We ran GGA-PBE on orthorhombic B₂Hf₃Ni [Amm2] and found that its net magnetic moment μ is 0.00 Bohr magnetons per atom.
When orthorhombic LiMoO₃ [Imm2] is calculated with r²SCAN, the net magnetic moment μ is 0.00 Bohr magnetons per atom.
We ran r²SCAN on orthorhombic AgS₂Y [P2₁2₁2₁] and found that its net magnetic moment μ is 0.00 Bohr magnetons per atom.
When perovskite neodymium chromite is calculated with r²SCAN+U (remark: 4f moments left out), the net magnetic moment μ is 0.00 Bohr magnetons per atom.
When hexagonal PoSnTh₂ [P6₃/mmc] is calculated with r²SCAN, the net magnetic moment μ is 0.00 Bohr magnetons per atom.
We ran r²SCAN+rVV10 on trigonal V₂O₅ (vanadium(V) oxide) [P321] and found that its net magnetic moment μ is 0.00 Bohr magnetons per atom.
We ran r²SCAN+rVV10 on AlSi3As [Cc] and found that its net magnetic moment μ is 0.00 Bohr magnetons per atom.
We ran r²SCAN+rVV10 on tetragonal Ag₂GeP₂ [I4̄2d] and found that its net magnetic moment μ is 0.00 Bohr magnetons per atom.
When monoclinic AsAuK₂S₄ [P2₁/m] is calculated with r²SCAN+rVV10, the net magnetic moment μ is 0.00 Bohr magnetons per atom.
When trigonal AsAuK₂ [P3₁21] is calculated with r²SCAN, the net magnetic moment μ is 0.00 Bohr magnetons per atom.
When cubic CFe₂Mo₄ [Fd3̄m] is calculated with r²SCAN, the net magnetic moment μ is 0.60 Bohr magnetons per atom.
In experiments on GdCl3 (P63/m), the saturation moment per atom is 1.75 μB. We ran r²SCAN on GdCl3 [R-3c] and found that its net magnetic moment μ is 0.00 Bohr magnetons per atom.
When tetragonal GaInSrTe₄ [I4̄] is calculated with HSE, the net magnetic moment μ is 0.00 Bohr magnetons per atom.
When NbOBrCl [C2/c] is calculated with r²SCAN, the net magnetic moment μ is 0.00 Bohr magnetons per atom.
When orthorhombic CuO₆RbRu₂ [Cmcm] is calculated with r²SCAN+rVV10, the net magnetic moment μ is 0.02 Bohr magnetons per atom.
We ran r²SCAN on triclinic AlO₆PSi [P1] and found that its net magnetic moment μ is 0.00 Bohr magnetons per atom.
When hexagonal BBeTa [P6̄m2] is calculated with GGA-PBE, the net magnetic moment μ is 0.00 Bohr magnetons per atom.
When trigonal IOsY [P3̄m1] is calculated with r²SCAN+rVV10, the net magnetic moment μ is 0.00 Bohr magnetons per atom.
When LaTiO2N [I4/mcm] is calculated with r²SCAN+rVV10, the net magnetic moment μ is 0.00 Bohr magnetons per atom.
When trigonal Br₂Pb₃Se₃Sn [P3m1] is calculated with r²SCAN+rVV10, the net magnetic moment μ is 0.00 Bohr magnetons per atom.
We ran r²SCAN on Ba2PdGe3 [P6/mmm] and found that its net magnetic moment μ is 0.00 Bohr magnetons per atom.
We ran r²SCAN on Y2ScGa6 [P6/mmm] and found that its net magnetic moment μ is 0.00 Bohr magnetons per atom.
We ran r²SCAN+U on monoclinic F₁₅Fe₄Mn [C2/c] and found that its net magnetic moment μ is 0.00 Bohr magnetons per atom.
When hexagonal O₂RbY [P6₃/mmc] is calculated with r²SCAN+rVV10, the net magnetic moment μ is 0.00 Bohr magnetons per atom.